TlGaSeS (No. 69)
functional: PET-OMAD-S (machine-learned potential)
conventional cell volume: 774.5 Å³
number of formula units Z: 8
volume per atom: 24.20 Å³

Ni2B (No. 140)
functional: DFT (PBEsol)
volume of the conventional unit cell: 101.9 Å³
number of atoms in the cell: 12